Within r2SCAN+rVV10 with HSE06 band edges, the monoclinic MoO2 (010)/SiO2 (101) (I-42d) interface (remark: this method failed a lab check: a barrier's change between two metals on one substrate) is found to have a Schottky barrier to the conduction band of 3.54 eV and a Schottky barrier to the valence band of 4.28 eV.